Within r2SCAN+rVV10 with HSE06 band edges, a silicon-on-germanium antisite defect (SiGe) in As4 Cd2 Ge1 Si1 (I-4) (in the growth that favours it most) is found to have a charge-state 0 formation energy (EF at the VB maximum) of 0.03 eV.
Within r2SCAN with HSE06 band edges, a missing scandium atom (VSc) in half-Heusler ScNiBi (in the growth that favours it most) is found to have a charge-state 0 formation energy (EF at the VB maximum) of 0.94 eV, a charge-state -1 formation energy (EF at the VB maximum) of 0.96 eV, a charge-state -2 formation energy (EF at the VB maximum) of 1.01 eV and a charge-state -3 formation energy (EF at the VB maximum) of 1.14 eV.
Lithium at the beryllium position (LiBe) in Be3 Se4 Zn1 (P-43m) (in the growth that favours it most) was studied in r2SCAN with HSE06 band edges, where its charge-state 0 formation energy (EF at the VB maximum) equals 1.25 eV and its charge-state -1 formation energy (EF at the VB maximum) equals 1.44 eV.
Within r2SCAN with HSE06 band edges, a gold-on-scandium antisite defect (AuSc) in half-Heusler ScAuSn (F-43m) (in the growth that favours it most) is found to have a charge-state 0 formation energy (EF at the VB maximum) of 1.34 eV, a charge-state -1 formation energy (EF at the VB maximum) of 1.36 eV and a charge-state -2 formation energy (EF at the VB maximum) of 1.48 eV.